Formula & Symmetry & Theory & Result \\
\hline
6H-perovskite Ba$_3$SmRu$_2$O$_9$ & - & r²SCAN & Bader partial charge averaged over Ba sites 1.61 e; Bader partial charge averaged over Sm sites 2.15 e; Bader partial charge averaged over Ru sites 1.94 e; Bader partial charge averaged over O sites -1.21 e \\
Y$_2$O$_2$S & P6$_3$/mmc, No. 194 & r²SCAN & Bader partial charge averaged over Y sites 2.16 e; Bader partial charge averaged over O sites -1.44 e; Bader partial charge averaged over S sites -1.43 e \\
intermetallic La$_3$Sn$_4$ & Cmcm, No. 63 & r²SCAN & Bader partial charge averaged over La sites 1.39 e; Bader partial charge averaged over Sn sites -1.04 e \\
LaAgZnIn & F-43m & r²SCAN & Bader partial charge averaged over La sites 1.36 e; Bader partial charge averaged over Ag sites -0.70 e; Bader partial charge averaged over Zn sites -0.43 e; Bader partial charge averaged over In sites -0.22 e \\
Ra2YbBiO6 & Fm-3m & r²SCAN & Bader partial charge averaged over Ra sites 1.62 e; Bader partial charge averaged over Yb sites 2.14 e; Bader partial charge averaged over Bi sites 2.57 e; Bader partial charge averaged over O sites -1.33 e \\
Y$_3$CSb & Cmmm, No. 65 & r²SCAN & Bader partial charge averaged over Y sites 1.46 e; Bader partial charge averaged over C sites -2.38 e; Bader partial charge averaged over Sb sites -2.00 e \\
Pd3AuAs8 & R-3 & r²SCAN & Bader partial charge averaged over Pd sites -0.11 e; Bader partial charge averaged over Au sites -0.27 e; Bader partial charge averaged over As sites 0.07 e \\
intermetallic La$_3$Ni$_2$Ir$_7$ & R-3m, No. 166 & r²SCAN & Bader partial charge averaged over La sites 1.55 e; Bader partial charge averaged over Ni sites 0.07 e; Bader partial charge averaged over Ir sites -0.69 e \\
iridium tin silicide (Ir$_4$SnSi$_3$) & Pm, No. 6 & r²SCAN & Bader partial charge averaged over Ir sites -1.20 e; Bader partial charge averaged over Sn sites 0.89 e; Bader partial charge averaged over Si sites 1.30 e \\
calcium nickel phosphide (CaNi$_6$P$_4$) & P-6m2, No. 187 & r²SCAN & Bader partial charge averaged over Ca sites 1.32 e; Bader partial charge averaged over Ni sites 0.16 e; Bader partial charge averaged over P sites -0.57 e \\
Heusler Pd2HfSn & Fm-3m & r²SCAN & Bader partial charge averaged over Pd sites -0.95 e; Bader partial charge averaged over Hf sites 1.74 e; Bader partial charge averaged over Sn sites 0.16 e \\
beta-BaB$_2$O$_4$ & - & r²SCAN & Bader partial charge averaged over Ba sites 1.68 e; Bader partial charge averaged over B sites 2.41 e; Bader partial charge averaged over O sites -1.62 e \\
silver gold germanide (Ag$_5$Au$_2$Ge) & Pbam, No. 55 & r²SCAN & Bader partial charge averaged over Ag sites 0.12 e; Bader partial charge averaged over Au sites -0.40 e; Bader partial charge averaged over Ge sites 0.22 e \\
C$_4$H$_4$CuN$_2$O$_4$Re & P2$_1$/c, No. 14 & r2SCAN+rVV10 & Bader partial charge averaged over Cu sites 0.84 e; Bader partial charge averaged over Re sites 2.89 e; Bader partial charge averaged over C sites 0.53 e; Bader partial charge averaged over O sites -0.95 e; Bader partial charge averaged over N sites -1.30 e; Bader partial charge averaged over H sites 0.14 e \\
niobium palladium germanide (NbPdGe) & Pnma, No. 62 & r²SCAN & Bader partial charge averaged over Nb sites 1.11 e; Bader partial charge averaged over Pd sites -0.68 e; Bader partial charge averaged over Ge sites -0.43 e \\
yttrium silver telluride (YAgTe$_2$) & P-42$_1$m, No. 113 & r2SCAN+rVV10 & Bader partial charge averaged over Ag sites 0.12 e; Bader partial charge averaged over Y sites 1.86 e; Bader partial charge averaged over Te sites -0.99 e \\